| formula | space group | case | functional | result |
|---|---|---|---|---|
| CdZn$_2$In$_2$O$_6$ | R3m, no. 160 | biaxial ε$_∥$ = +3%, (11$\bar{2}$0) plane | DFT-HSE06 | calculated band gap 1.84 eV |
| ordered CdSe$_{0.5}$S$_{0.5}$ | P3m1, no. 156 | native S interstitial (S$_\text{i}$) | r2SCAN+rVV10 with HSE06 band edges | unpaired electrons (charge +1) 1; unpaired electrons (charge 0) 0.00 |
| BaZnGa$_3$ | I4mm, no. 107 | - | DFT-r2SCAN | bulk modulus 53 GPa |
| La$_4$N$_2$Te$_2$S | C2/m, no. 12 | - | r2SCAN+rVV10 and r2SCAN | strongest infrared line 475 cm-1; strongest infrared line's intensity 3598 km/mol; total infrared intensity 9658 km/mol; highest polar longitudinal frequency 576 cm-1 |